Computed values

Task: estimate the DFT-r2SCAN result for intermetallic PtAu3Al4 (R3, rhombohedral).
Answer: unit cell volume (hexagonal axes, Z = 3) 382.1 Å³